1. strontium magnesium oxide SrMg₂O₃ (Immm): r²SCAN+D4 lowest optical phonon at the zone centre (negative if imaginary) 115.2 cm⁻¹, mean electronic relative permittivity 3.273, long-wavelength refractive index (mean over directions) 1.809
2. indium gallium nitride In₄GaN₅ (R3̄m): HSE06 lowest optical phonon at the zone centre (negative if imaginary) 75.27 cm⁻¹
3. calcium magnesium germanide Ca₃Mg₂Ge₄ (C2/m): SevenNet-0 (machine-learned potential) lowest optical phonon at the zone centre (negative if imaginary) 52.43 cm⁻¹
4. Ir2Rh (Immm): r²SCAN lowest optical phonon at the zone centre (negative if imaginary) 129.4 cm⁻¹, electron-phonon coupling constant λ 0.411, electrons' mean free path at 300 K 7.639 nm
5. Ga₃Sc₄BN₈ (P3m1): PET-OMat-S (machine-learned potential) lowest optical phonon at the zone centre (negative if imaginary) -270.6 cm⁻¹
6. W-Cu compound WCu₃ (Pm3̄m): HSE03 (remark: doubtful) lowest optical phonon at the zone centre (negative if imaginary) 124.1 cm⁻¹
7. scandium indium aluminum nitride Sc₂InAlN₄ (Cmmm): LDA lowest optical phonon at the zone centre (negative if imaginary) 140.8 cm⁻¹
8. SbGa₂NAs₂ (Imm2): GGA-PBEsol lowest optical phonon at the zone centre (negative if imaginary) -32.80 cm⁻¹
9. ScSbNi2O6 (R3), -1.5% biaxial strain in the (11-20) plane: GGA-PBEsol (remark: not the ground state) lowest optical phonon at the zone centre (negative if imaginary) 168.5 cm⁻¹
10. Y-Au-In compound YAuIn (P6̄2m): GGA-PBEsol lowest optical phonon at the zone centre (negative if imaginary) 68.38 cm⁻¹
11. potassium cadmium tin sulfide K₂CdSnS₄ (C2), +1.6% uniaxial strain along [010]: GGA-PBEsol lowest optical phonon at the zone centre (negative if imaginary) 55.51 cm⁻¹, mean electronic relative permittivity 4.674, long-wavelength refractive index (mean over directions) 2.162
12. InGa2Al3Sb6 (P3m1), at 4 GPa: HSE06 lowest optical phonon at the zone centre (negative if imaginary) 28.51 cm⁻¹